DFT results

When Rb₃Ni₃In₅ (P6̄m2, hexagonal) is calculated with r2SCAN+rVV10, the total spin moment is 0.00 μB per formula unit.
When TiGeO₄ (Cmmm, orthorhombic) is calculated with HSE, the net magnetic moment is 0.00 μB per formula unit.
When Mo₃MnRu₂ (P4/mmm, tetragonal) is calculated with r²SCAN (remark: another spin order may be lower), the magnetic moment is 2.93 μB per formula unit.
We ran HSE on Mn₂V₃AlS₈ (R3̄m, rhombohedral) (remark: another spin order may be lower) and found that its total spin moment is 4.00 μB per formula unit.
When MnGe₄ (Im3̄m, cubic) is calculated with DFT-LDA (remark: another spin order may be lower), the net magnetisation per formula unit is 2.59 Bohr magnetons.
When Fe3Si (Fm-3m) is calculated with WC, the total magnetic moment is 4.99 μB/formula unit.
When CaMgAl (Imma, orthorhombic) is calculated with r²SCAN, the total magnetic moment is 0.00 μB per formula unit.
When Cu3SiS4 (I-42m) is calculated with r²SCAN, the net magnetisation per formula unit is 0.00 Bohr magnetons.
When K₃NaCuCl₆ (R3̄m, rhombohedral) is calculated with SCAN (remark: another spin order may be lower), the total spin moment is 1.00 μB/formula unit.
We ran r²SCAN on Nb₅Pd₄Au₆ (P4₂/n, tetragonal) and found that its net moment per formula unit is 0.00 μB.
When MnCoFePt₅Pd₂Ni₂ (Pm, monoclinic) is calculated with HSE (remark: another spin order may be lower), the total magnetic moment per formula unit is 13.66 μB.
We ran HSE on aluminium antimonate (AlSbO₄) (P2/c, monoclinic) and found that its total magnetic moment is 0.00 μB per formula unit.
When FeMoS₄Cl (P4/nmm, tetragonal) is calculated with r2SCAN+rVV10, the total magnetic moment is 0.00 μB per formula unit.
When Ba3MgSb2O9 (P63/mmc) is calculated with r²SCAN, the net magnetisation per formula unit is 0.00 Bohr magnetons.
We ran GGA-PBEsol on MoV3O8 (C2/m) (remark: another spin order may be lower) and found that its total magnetic moment is 3.78 μB per formula unit.
We ran LAK on Li₂SrP₂ (I4/mmm, tetragonal) and found that its net magnetic moment is 0.00 μB per formula unit.
When SrNi2F6 (P-31m) is calculated with r2SCAN0, the magnetic moment per formula unit is 4.00 μB.
When hafnium oxysulfide (HfOS) (P2₁3, cubic) is calculated with r²SCAN, the total magnetic moment is 0.00 μB per formula unit.
When cadmium(II) hydroxide (Cd(OH)₂) (P3̄m1, trigonal) is calculated with r²SCAN, the magnetic moment is 0.00 μB/formula unit.
When Ba₂GaSi₃ (P3m1, trigonal) is calculated with r²SCAN, the total spin moment per formula unit is 0.00 μB.
When Fe₃PtPd₂ (P4/mmm, tetragonal) is calculated with GGA-PBEsol, the total magnetic moment per formula unit is 10.03 μB.
When IrAs (Pnma) is calculated with r2SCAN+rVV10, the net moment is 0.00 μB/formula unit.
When YCo₃Ga₂ (P6̄2m, hexagonal) is calculated with r²SCAN, the magnetic moment per formula unit is 0.00 μB.
We ran r²SCAN on Sc₂MnRh₃ (Cmmm, orthorhombic) and found that its net moment per formula unit is 4.54 μB.